Computed values

HSE predicts that NbRuBi (F-43m) has a volume of the conventional unit cell (12 atoms) of 241.9 Å³.
r2SCAN+rVV10 gives Bi3GaS3Te3 (Pm) a unit cell volume of 298.1 Å³, a number of atoms in the cell of 10 and a volume per atom of 29.81 Å³.
r²SCAN gives NaCaCu2P2 (P-3m1) a unit cell volume of 111.0 Å³ and a number of atoms in the cell of 6.
r²SCAN predicts that Ga2MoO6 (P42/mnm) has a cell volume V (Z = 2) of 185.8 Å³ and a volume per atom of 10.32 Å³.
r²SCAN predicts that Ti2VNi12Al (P-6m2) has a unit cell volume (Z = 1) of 178.1 Å³.
HSE gives ReAlSi (I4mm) a volume of the unit cell of 80.34 Å³ and a number of atoms in the cell of 6.
PET-OMat-S (machine-learned potential) gives AlSiCN (P3m1) a unit cell volume (Z = 1) of 42.36 Å³.
GFN1-xTB (tight binding) predicts that Ge3Si (P3m1) has a volume of the conventional unit cell of 189.0 Å³ and a number of atoms in the cell of 8.
r²SCAN predicts that MgTiCu4 (F-43m) has a unit-cell volume (24 atoms) of 324.8 Å³.
r2SCAN+rVV10 predicts that zirconium dibromide (P63/mmc) has a cell volume of 149.2 Å³, a number of formula units Z of 2 and a volume per atom of 24.87 Å³.
PET-OMat-S (machine-learned potential) gives Co2CuAl2 (R-3m) a cell volume (hexagonal axes) of 189.8 Å³ and a number of atoms in the cell of 15.
GGA-PBEsol gives Rb2Po (I4/mmm) a unit cell volume (Z = 2) of 319.9 Å³ and a volume per atom of 53.31 Å³.
r²SCAN predicts that calcium diantimonide (P4/nmm) has a conventional cell volume of 186.1 Å³, a number of formula units Z of 2 and a volume per atom of 31.02 Å³.
r²SCAN gives Sm6PdCd2 (P-62m) a unit cell volume (Z = 1) of 261.6 Å³.
r²SCAN gives HfTi2IrAu2Al3 (Amm2) a unit cell volume (18 atoms) of 304.0 Å³.
r²SCAN gives Li2PtSi3 (P63/mmc) a volume of the unit cell of 172.6 Å³ and a number of formula units Z of 2.
r²SCAN gives BaCuGa3 (I4mm) a volume of the unit cell of 212.9 Å³, a number of atoms in the cell of 10 and a volume per atom of 21.29 Å³.
LDA predicts that Ga2AlSbAs2 (Cm) has a unit-cell volume (Z = 2) of 288.6 Å³.
GGA-PBEsol gives TaNbW2B2 (Pm) a unit cell volume of 81.00 Å³, a number of formula units Z of 1 and a volume per atom of 13.50 Å³.
r²SCAN predicts that CdHfF6 (R-3) has a cell volume V (hexagonal axes, Z = 3) of 410.9 Å³.
r2SCAN+rVV10 gives LiScTe2 (P-3m1) a unit cell volume (4 atoms) of 102.1 Å³.
HSE predicts that In2Al5P3Bi4 (R3m) has a unit-cell volume (hexagonal axes, Z = 3) of 1186 Å³.
r2SCAN+rVV10 gives CsSc3Te5 (P21/m) a cell volume of 590.8 Å³ and a number of atoms in the cell of 18.
HSE predicts that CsLiSnCl6 (P312) has a volume of the unit cell (9 atoms) of 295.7 Å³.